Task: estimate the r²SCAN+U result for FeRhO3 (R3c).
Answer: E(trial's own order) − E(lowest order found, collinear or not) 0.0 meV per magnetic atom, energy gain of noncollinear order at fixed geometry 0.0 meV per magnetic atom, noncollinear stabilization energy relative to the most stable collinear configuration 0.0 meV per magnetic atom, energy lowering from the most stable planar or collinear to a non-coplanar spin structure 0.0 meV per magnetic atom, E$_{FM}$ − E$_{min}$ (minimum over collinear and non-collinear orders) 123 meV per magnetic atom and magnetisation with non-collinear order allowed 0.00 T